Calculated properties

Ni3AuZn2 in P4/mmm, no. 123
functional: r2SCAN meta-GGA
unit cell volume (6 atoms): 74.27 Å³

Zr4N3 in R-3m, no. 166
functional: r2SCAN meta-GGA
volume of the conventional unit cell (hexagonal axes, 21 atoms): 291.3 Å³